DFT results

Within PBEsol, an Al-on-Ni substitution in Cu4Ni2Ca (I4/mmm) (site fraction 1/8) is found to have a substitutional energy of -1.15 eV. IrCoAsO6 (P-31c) was studied in HSE06, where its calculated band gap equals 0.51 eV.